First-principles data

[HSE06+SOC] CaAu2SnSe4 in I222, orthorhombic: Seebeck coefficient at zero doping and T = 900 K = -82 μV/K
[r²SCAN] Ni14RhAu in Amm2, orthorhombic: DOS at the Fermi level = 0.95 per eV per atom
[r2SCAN+rVV10] CsNbBr3Cl3 in R3m, rhombohedral: mean Bader atomic volume of cesium = 35.9 Å3, mean Bader atomic volume of niobium = 11.3 Å3, mean Bader atomic volume of bromine = 37.0 Å3, mean Bader atomic volume of chlorine = 32.6 Å3
[r²SCAN] Mg3Ga2Se6 in R3, rhombohedral: ΔEf = -1.09 eV/atom
[r²SCAN] YZn in Cmcm, orthorhombic: interband imaginary permittivity ε″ at 3 eV = 5.8, interband imaginary permittivity ε″ at 5 eV = 7.8
[LDA] RhInBr6 in C2: V/N = 26.6 A^3/atom
[r2SCAN+rVV10] RbAcSiTe4 in P21/m: principal EFG component Vzz at the Rb site = 1.99 ×10²¹ V/m², EFG asymmetry parameter η at the Rb site = 0.64, magnitude of the Rb quadrupole coupling constant = 6.42 MHz, highest nuclear quadrupole resonance frequency of rubidium = 3.42 MHz, principal EFG component Vzz at the Ac site = -16.7 ×10²¹ V/m², EFG asymmetry parameter η at the Ac site = 0.67
[r²SCAN] β-Fe2PO5 in I41/amd (remark: not the ground state): 589 nm reflectivity = 8.008 %, n at 589 nm = 1.785, extinction coefficient κ (λ = 589 nm) = 0.071, n at 193 nm = 1.676, extinction coefficient κ (λ = 193 nm) = 0.598
[rVV10] CaOCl in C2/m, monoclinic: frequency of the lowest Γ-point optical mode (negative values denote imaginary frequencies) = 95.80 1/cm
[r²SCAN] PdAuGa4 in P4/mmm, tetragonal: width of the hyperbolic frequency range = 0.00 eV, mean imaginary part of the interband dielectric function from 800 to 2500 nm = 27
[BEEF-vdW] SrCaRhGa, (11-20) film, about 11 Å thick (on the ordered crystal's own axes): E_vac − EF = 3.23 eV
[r²SCAN] MnIr4 in P21/c: calculated density = 19.47 g/cm^3, energy relative to the most stable decomposition products = 32 meV per atom, E_coh = 6.52 eV/atom, density of states at the Fermi energy = 0.85 per eV per atom